## Y₃VO₆ (213̄1) surface in R3̄
r2SCAN+U results
NH₃ adsorption energy at a metal or metalloid cation site: -1.13 eV